Calculated properties

Cu2ScGaO4 [P-3m1]; r2SCAN shifted to the HSE06 gap; calculated optical absorption onset relative to E_g 1.56 eV; direct absorption edge (α = 10 μm⁻¹) 4.14 eV; coefficient of direct absorption for 589 nm light 0.00 per μm; ideal PCE at 0.5 μm absorber thickness (direct transitions only) 0.1 %
VW [Cmmm, no. 65], on the lattice of TaW; r²SCAN; intrinsic resistivity at 300 K 19 uOhm cm
SrO2 [Pnma], electrons; HSE06 with spin–orbit coupling; maximum S²σ/τ at room temperature for abs(S) ≥ 100 μV/K 14 ×10¹⁰ W/(m K² s)
KLaGeS4 [P21, no. 4], at 300 K; r2SCAN+rVV10; phonon thermal conductivity (κ_ph) 0.80 W/m-K; isotope-pure lattice thermal conductivity (LTC) 0.81 W/m-K; lattice thermal conductivity of a polycrystal with 100 nm grains 0.68 W/m-K; thermal diffusivity of the lattice 0.55 mm²/s; isochoric volumetric heat capacity 1.45 MJ/(m³ K); heat-capacity-weighted anharmonic phonon linewidth as a percentage of frequency 3.7
ScBr3 [R-3, no. 148]; r2SCAN+rVV10; Sc c-axis RMS displacement at 298 K 0.144 Å; rms thermal displacement of Sc atoms normal to the c axis at 298 K 0.125 Å; Br c-axis RMS displacement at 298 K 0.148 Å; rms thermal displacement of Br atoms normal to the c axis at 298 K 0.146 Å
Y3Cu2Ge3 [Cmcm]; r²SCAN; average Bader charge of Y 1.57 e; average Bader charge of Cu -0.45 e; average Bader charge of Ge -1.27 e
Sr2Au4Ga3Sb [P-4m2, no. 115]; r²SCAN; crystal density 9.54 g/cm3
body-centered orthorhombic BeH2, hole transport; r2SCAN with spin–orbit coupling; maximum PF/τ at room temperature 24 ×10¹⁰ W/(m K² s); maximum PF/τ at 600 K 51 ×10¹⁰ W/(m K² s); maximum PF/τ at 900 K 71 ×10¹⁰ W/(m K² s)
YAu3O3 [R-3c, no. 167]; r²SCAN; mean atomic volume 16 Å^3/atom
InO(OH) [Pmn21, no. 31]; r2SCAN shifted to the HSE06 gap; refractive index n_a at 589 nm 1.93; real part of the refractive index for E ∥ b at 589 nm 1.92; refractive index n in the crystallographic c direction at λ = 589 nm 1.93
NaVF6 [C2/m, no. 12]; r2SCAN with spin–orbit coupling; spin splitting ΔE_VB 0.00 meV; α (VB spin splitting) 0.00 eV Å; spin splitting of the conduction band 0.00 meV; conduction band spin splitting parameter α_c 0.00 eV Å
Ni3Pt [Pmmm, no. 47], (021)-oriented surface; r²SCAN; work function φ 4.9 eV